First-principles data

compound	space group	functional	static SHG d_max (parallel polarizations) [pm/V]	powder-averaged static SHG coefficient [pm/V]
Li₃GaGeO₅	Pna2₁	r²SCAN, static, by perturbation theory	0.61	0.31
CaHSeI	P6₃mc	r²SCAN, static, by perturbation theory	3.51	1.64